{"formula": "GaAs", "case": "Mg incorporated on the Ga sublattice neighboring Zn incorporated on the Ga sublattice", "xc": "hybrid DFT (HSE06)", "net spin moment at charge -2 [μB]": 0}
{"formula": "EuSi6(110) surface", "sg": "Cmcm", "case": "terminated by 2 Si over 2 Si and Eu", "xc": "DFT (r2SCAN)", "surface energy [J/m²]": 0.78}
{"formula": "Sr2GeO4", "sg": "Fddd", "xc": "DFT (r2SCAN)", "formation energy per atom [eV atom⁻¹]": -2.72}
{"formula": "CaRhZn", "sg": "Pnma", "xc": "DFT (r2SCAN)", "Im ε_inter at ħω = 3 eV": 10, "Im ε_inter at ħω = 5 eV": 4.1}